| Crystal | Space group | Case | Functional | Remark | Highest optical phonon frequency at Γ [1/cm] |
|---|---|---|---|---|---|
| In3Al2AsSb4 | R3m | at 4.5 GPa | SevenNet-l3i5 (machine-learned potential) | without LO-TO splitting | 367 |
| CaCu4Al8 | No. 139 | - | r2SCAN | without LO-TO splitting | 381 |
| CaZn3O4 | No. 38 | - | r2SCAN | has imaginary modes; without LO-TO splitting | 577 |
| ordered Cd0.8Hg0.2Se | No. 160 | at 2 GPa | MACE-MPA-0+D3(BJ) (machine-learned potential) | without LO-TO splitting | 202 |
| Na3CrF6 | No. 163 | - | r2SCAN | without LO-TO splitting | 609 |
| MgZn4S5 | I-4m2 | - | PET-MAD-S 1.6 (machine-learned potential) | without LO-TO splitting | 405 |
| Cd3Zn2STe4 | No. 8 | - | PET-MAD-S 1.6 (machine-learned potential) | without LO-TO splitting | 282 |
| BaGeSiS4 | No. 11 | - | r2SCAN+rVV10 | without LO-TO splitting | 560 |
| V2B3 | No. 63 | - | r2SCAN | without LO-TO splitting | 934 |
| TaRu7 | No. 225 | - | GFN1-xTB (tight binding) | without LO-TO splitting | 203 |
| K2BaTa2O7 | No. 139 | - | LDA | without LO-TO splitting | 819 |
| chalcopyrite CuGaTe2 | No. 122 | - | HSE06 | without LO-TO splitting | 209 |
| CdSc2Se4 | No. 111 | - | r2SCAN | without LO-TO splitting | 286 |
| NaBe4Sb3 | No. 166 | - | SevenNet-l3i5 (machine-learned potential) | without LO-TO splitting | 427 |
| SrPtAgGe2 | No. 119 | - | r2SCAN | without LO-TO splitting | 201 |
| AgRuAu2 | I-4m2 | - | PBEsol | without LO-TO splitting | 194 |
| Ni2AgIn | No. 123 | - | SevenNet-l3i5 (machine-learned potential) | without LO-TO splitting | 220 |
| Cu2ZnGeS2Te2 | C2 | - | SevenNet-l3i5+D3(BJ) (machine-learned potential) | without LO-TO splitting | 309 |
| Mg3Zn3SeTe5 | No. 156 | - | PBEsol | without LO-TO splitting | 314 |
| PtSeTe | C2/m | - | rVV10 | without LO-TO splitting | 193 |
| CdZn4SeTe4 | No. 160 | +1.2% biaxial strain in the (10-10) plane | r2SCAN | without LO-TO splitting | 215 |
| Tb2O2Te | No. 139 | - | r2SCAN | without LO-TO splitting | 520 |
| Rb2AcLaSe4 | No. 10 | - | HSE06 | without LO-TO splitting | 154 |
| CuSbO3F | No. 2 | - | r2SCAN | without LO-TO splitting | 811 |
| LiC2HO2 | No. 2 | +1.5% uniaxial strain along [100] | PBEsol | without LO-TO splitting | 3088 |
| Ba2MgCdZn2Se6 | No. 12 | - | PBEsol | without LO-TO splitting | 245 |
| C2H4Sb4 | Cc | - | r2SCAN+D3(BJ) | without LO-TO splitting | 3048 |
| GaAlNP | No. 160 | +1% biaxial strain in the (0001) plane | r2SCAN | without LO-TO splitting | 683 |
| NaSr3RuO6 | R-3c | - | r2SCAN | without LO-TO splitting | 652 |
| ordered GaTe0.5Se0.5 | No. 166 | - | PET-OMAD-S (machine-learned potential) | without LO-TO splitting | 165 |
| Hf2Ni2InSb | I-42d | - | r2SCAN | without LO-TO splitting | 235 |
| Li2PdBr6 | R-3 | - | r2SCAN+D3(BJ) | without LO-TO splitting | 285 |